DFT results

Calculations on Ca5Si2N6 (C2/m, No. 12) with r2SCAN yield a phonon entropy Sph(50 K) of 13 J/(mol K), a phonon entropy Sph(100 K) of 55 J/(mol K), a phonon entropy Sph(200 K) of 151 J/(mol K), a phonon entropy Sph(298 K) of 235 J/(mol K), a phonon entropy Sph(600 K) of 425 J/(mol K) and a phonon entropy Sph(1000 K) of 581 J/(mol K).
In experiments on Tl6SI4 (P4/mnc), the standard entropy is 672 J/(mol K) (298 K, EMF). Calculations on Tl6SI4 (P4/mnc, No. 128) with r2SCAN+rVV10 yield a phonon entropy Sph(50 K) of 204 J/(mol K), a phonon entropy Sph(100 K) of 366 J/(mol K), a phonon entropy Sph(200 K) of 548 J/(mol K), a phonon entropy Sph(298 K) of 656 J/(mol K), a phonon entropy Sph(600 K) of 846 J/(mol K) and a phonon entropy Sph(1000 K) of 987 J/(mol K).
With r2SCAN+rVV10, we obtain for MoMnSe4 (P-6m2, No. 187) a phonon entropy Sph(50 K) of 16.8 J/(mol K), a phonon entropy Sph(100 K) of 58.2 J/(mol K), a phonon entropy Sph(200 K) of 133.2 J/(mol K), a phonon entropy Sph(298 K) of 186.6 J/(mol K), a phonon entropy Sph(600 K) of 286.8 J/(mol K) and a phonon entropy Sph(1000 K) of 362.4 J/(mol K).
With r2SCAN+rVV10, we obtain for KPrSiSe4 (P21) a phonon entropy Sph(50 K) of 43.4 J/(mol K), a phonon entropy Sph(100 K) of 110.6 J/(mol K), a phonon entropy Sph(200 K) of 205.8 J/(mol K), a phonon entropy Sph(298 K) of 268.8 J/(mol K), a phonon entropy Sph(600 K) of 386.4 J/(mol K) and a phonon entropy Sph(1000 K) of 474.6 J/(mol K).
Calculations on La3CuGeS7 (P63) with r2SCAN yield a phonon entropy Sph(50 K) of 38 J/(mol K), a phonon entropy Sph(100 K) of 122 J/(mol K), a phonon entropy Sph(200 K) of 270 J/(mol K), a phonon entropy Sph(298 K) of 376 J/(mol K), a phonon entropy Sph(600 K) of 575 J/(mol K) and a phonon entropy Sph(1000 K) of 726 J/(mol K).
Calculations on SrBi6O20P4 (P-1, No. 2) with r2SCAN yield a phonon entropy Sph(50 K) of 81 J/(mol K), a phonon entropy Sph(100 K) of 229 J/(mol K), a phonon entropy Sph(200 K) of 484 J/(mol K), a phonon entropy Sph(298 K) of 688 J/(mol K), a phonon entropy Sph(600 K) of 1128 J/(mol K) and a phonon entropy Sph(1000 K) of 1497 J/(mol K).
Calculations on CoHfF6 (R-3) with r2SCAN+U yield a phonon entropy Sph(50 K) of 20.8 J/(mol K), a phonon entropy Sph(100 K) of 66.4 J/(mol K), a phonon entropy Sph(200 K) of 148.8 J/(mol K), a phonon entropy Sph(298 K) of 212.0 J/(mol K), a phonon entropy Sph(600 K) of 339.2 J/(mol K) and a phonon entropy Sph(1000 K) of 438.4 J/(mol K).
With r2SCAN, we obtain for GaMn2Ge (I4mm, No. 107) a phonon entropy Sph(50 K) of 10.8 J/(mol K), a phonon entropy Sph(100 K) of 42.0 J/(mol K), a phonon entropy Sph(200 K) of 95.6 J/(mol K), a phonon entropy Sph(298 K) of 132.4 J/(mol K), a phonon entropy Sph(600 K) of 200.0 J/(mol K) and a phonon entropy Sph(1000 K) of 250.4 J/(mol K).